Computed values

According to DFT (r2SCAN), Al5La3O12 in Ia-3d, no. 230 has a phononic thermal conductivity κph parallel to the crystallographic a axis at 300 K from the BTE at the r2SCAN level of 7.77 W/(m·K), a phonon thermal conductivity along b at 300 K from r²SCAN Boltzmann transport calculations of 7.77 W/(m·K), a phonon thermal conductivity along the c axis at 300 K from r2SCAN Boltzmann transport calculations of 7.77 W/(m·K), a phonon mean free path at 50% cumulative lattice thermal conductivity at 300 K (BTE, r2SCAN) of 183.0 nm, an average LTC at 300 K excluding isotope scattering, from r2SCAN Boltzmann transport calculations of 8.05 W/(m·K) and a proportion of heat-carrying phonon scattering due to four-phonon interactions in an r2SCAN BTE calculation at 300 K of 2.5 %.

At the DFT (r2SCAN) level, RhZnAl4 in I41/amd shows an orbital-resolved DOS at EF for Rh 4d (eV⁻¹ per Rh atom) of 0.32, an orbital-resolved DOS at EF for Zn 3d (eV⁻¹ per Zn atom) of 0.013 and an orbital-resolved DOS at EF for Al 3p (eV⁻¹ per Al atom) of 0.36.

At the r2SCAN+rVV10 level, MnSeTe in P3m1, no. 156 shows a shear modulus μ of 16.2 GPa, an elastic modulus (E) of 42.6 GPa, a ν of 0.32, a mass per unit volume of 6.18 g/cm³, a K of 35.6 GPa and a universal anisotropy index (5G_V/GR + KV/KR − 6) of 2.1.

At the DFT (r2SCAN) level, Ac4Al3CrO12 in Im-3m (remark: the magnetic order is undecided) shows a net magnetic moment μ of 0.15 μB/atom.